Simulation summary

When SrPd [Fm-3m] is calculated with r2SCAN+rVV10, the unit cell volume (8 atoms) is 228.7 Å³ and the volume per atom is 28.59 Å³. When Ca2LaO6Ta [R-3, no. 148] is calculated with r2SCAN, the unit cell volume (hexagonal axes, 30 atoms) is 433.6 Å³ and the volume per atom is 14.45 Å³. When TiTa4W5 [P4/mmm] is calculated with r2SCAN, the unit cell volume is 166.4 Å³ and the number of atoms in the cell is 10. When GeMgO8P2 [C2/m, no. 12] is calculated with r2SCAN, the unit cell volume (Z = 2) is 251.0 Å³.